Simulation summary

| formula | symmetry | functional | result |
|---|---|---|---|
| MgNbB4 | No. 191 | DFT (r2SCAN) | volume of the unit cell (Z = 1) 56.52 Å³ |
| Ti3WZn2 | P4/mmm | HISS | volume of the unit cell 93.85 Å³; number of formula units Z 1 |
| HfZr2TiO8 | Cmm2 | PET-OMAD-S+D3(BJ) (machine-learned potential) | volume of the unit cell 284.1 Å³; number of formula units Z 2; volume per atom 11.84 Å³ |
| CaAg3Ge | No. 99 | DFT (PBEsol) | volume of the unit cell 102.0 Å³; number of atoms in the cell 5 |
| ZnHCl | No. 19 | r2SCAN+rVV10 | volume of the unit cell (12 atoms) 211.7 Å³ |
| RbAg3Au2 | No. 191 | DFT (r2SCAN) | volume of the unit cell 134.5 Å³; number of formula units Z 1; volume per atom 22.41 Å³ |
| ScMgAl2 | No. 63 | DFT (r2SCAN) | volume of the unit cell 298.1 Å³; number of atoms in the cell 16 |
| Zr6Zn5In | Immm | DFT (PBEsol) | volume of the unit cell 441.4 Å³; number of atoms in the cell 24 |
| C14 Laves phase LuOs2 | - | DFT (LDA) | volume of the unit cell (12 atoms) 199.9 Å³; volume per atom 16.66 Å³ |
| Na2GeS3 | Cmc21 | DFT (r2SCAN) | volume of the unit cell (Z = 4) 598.8 Å³; volume per atom 24.95 Å³ |
| Pd3Cd | No. 166 | DFT (PBEsol) | volume of the unit cell (hexagonal axes, Z = 3) 185.4 Å³; volume per atom 15.45 Å³ |
| ScGeSbSe4 | Cmme | DFT (PBE) | volume of the unit cell (Z = 4) 708.9 Å³; volume per atom 25.32 Å³ |
| Na2LiY3S6 | No. 12 | PET-OMAD-S (machine-learned potential) | volume of the unit cell 513.6 Å³; number of atoms in the cell 24; volume per atom 21.40 Å³ |
| Cs2AgBiBr6 double perovskite | - | revTPSS | volume of the unit cell (Z = 4) 1463 Å³; volume per atom 36.57 Å³ |
| Cs3GaCl6 | Fm-3m | MACE-MPA-0 (machine-learned potential) | volume of the unit cell (40 atoms) 1465 Å³ |
| BeTe | No. 136 | SevenNet-l3i5 (machine-learned potential) | volume of the unit cell 191.1 Å³; number of formula units Z 4 |